First-principles data

r²SCAN run on ScNbSi2(210) slab in P21/m, no. 11 finished: adsorption energy of whole CH4 in r2SCAN = -0.23 eV